According to LDA+U, Sr₂UMgO₆ (Fm-3m) has a cell volume V (40 atoms) of 534.2 Å³ and a volume per atom of 13.35 Å³. According to DFT-PBEsol, permingeatite (Cu₃SbSe₄) has a cell volume V (16 atoms) of 356.0 Å³. According to DFT-PBEsol, ZrCo₃Si₂ (P6/mmm) has a unit-cell volume (Z = 1) of 74.81 Å³. At the SevenNet-l3i5 (machine-learned potential) level, Cu₂InGaO₅ (P6₃/mmc) shows a volume of the conventional unit cell (18 atoms) of 216.4 Å³. At the DFT-r2SCAN level, NbPd3 (P63/mmc) shows a volume of the conventional unit cell (8 atoms) of 122.4 Å³. According to SG4, In₄AlN₄As (R3m) has a unit cell volume (hexagonal axes, 30 atoms) of 490.6 Å³. At the DFT-PBEsol level, Ga2GeTe (I-42d) shows a unit cell volume (Z = 4) of 420.2 Å³ and a volume per atom of 26.26 Å³. According to vdW-DF-C09, BAl2NP2 (P3m1) has a volume of the conventional unit cell (Z = 1) of 86.14 Å³. According to r²SCAN+rVV10, C₃HClS₃ (P2₁/c) has a volume of the conventional unit cell of 563.5 Å³ and a number of formula units Z of 4. At the DFT-HSE06 level, Al₂In₄SbPAs₄ (Cm) shows a cell volume V of 647.8 Å³ and a number of atoms in the cell of 24. At the DFT-r2SCAN level, Ba₄AgZn (P4/mmm) shows a volume of the unit cell (Z = 1) of 264.0 Å³. At the PET-OMAD-S (machine-learned potential) level, Ti₃GeO₈ (Pm) shows a unit cell volume of 193.7 Å³ and a number of atoms in the cell of 12. According to DFT-r2SCAN, Ag₂CuAlF₆ (C2/m) has a volume of the unit cell of 261.8 Å³ and a number of atoms in the cell of 20. According to PET-OMat-S (machine-learned potential), Pt5InAl (P4/mmm) has a unit-cell volume of 116.7 Å³, a number of formula units Z of 1 and a volume per atom of 16.68 Å³. At the SCAN+rVV10 level, Ca₂CdTeO₆ (R3) shows a unit cell volume (hexagonal axes) of 393.7 Å³, a number of atoms in the cell of 30 and a volume per atom of 13.12 Å³. At the PET-MAD-S 1.6+D3(BJ) (machine-learned potential) level, CI₃F (Pnma) shows a unit cell volume of 610.3 Å³ and a number of formula units Z of 4. According to DFT-PBE, SnGeSi₂O₈ (P1) has a unit cell volume of 195.7 Å³ and a number of formula units Z of 1. At the r²SCAN+rVV10 level, Mg₁₁(CN₂)₉(OH)₂Cl₂ (P-3m1) shows a unit cell volume (Z = 1) of 494.6 Å³. At the DFT-PBEsol level, Cu₃Ge (Pm-3m) shows a cell volume V (Z = 1) of 49.07 Å³. At the r²SCAN+rVV10 level, Li₂LaBiSe₄ (P2/m) shows a volume of the unit cell (8 atoms) of 197.8 Å³ and a volume per atom of 24.73 Å³. According to DFT-PBEsol, AuGaSe2 (P-3m1) has a volume of the conventional unit cell of 80.13 Å³ and a number of formula units Z of 1. According to DFT-r2SCAN, spinel Hf₃N₄ has a cell volume V (Z = 8) of 739.3 Å³. According to PBE+D4, cubic InP (F-43m) has a cell volume V of 204.3 Å³ and a number of atoms in the cell of 8. At the DFT-r2SCAN level, TaV₅C₄ (C2/m) shows a volume of the unit cell (20 atoms) of 216.2 Å³. According to DFT-r2SCAN, Rb₂ZrO(P₂O₇) (Pnma) has a volume of the unit cell (Z = 4) of 950.6 Å³. According to r²SCAN+U, MnScTiO₅ (P2₁/m) has a unit cell volume of 385.6 Å³, a number of formula units Z of 4 and a volume per atom of 12.05 Å³. At the MACE-MPA-0 (machine-learned potential) level, Zn₆S₂TeSe₃ (P1) shows a unit cell volume (12 atoms) of 280.6 Å³ and a volume per atom of 23.39 Å³. At the DFT-HSE06 level, CuZn2P2O8 (P-1) shows a volume of the conventional unit cell of 146.3 Å³, a number of atoms in the cell of 13 and a volume per atom of 11.25 Å³. At the AM05 level, RhNiCuGa (F-43m) shows a cell volume V of 194.0 Å³, a number of formula units Z of 4 and a volume per atom of 12.13 Å³. According to DFT (LDA), Bi₂O₂Te (I4/mmm) has a cell volume (Z = 2) of 194.5 Å³. According to DFT-HSE06, LaBiV₂O₈ (I-4m2) has a cell volume of 353.3 Å³ and a number of formula units Z of 2. According to DFT-PBEsol, InAl₃C₃ (P-6m2) has a volume of the unit cell of 94.64 Å³ and a number of atoms in the cell of 7.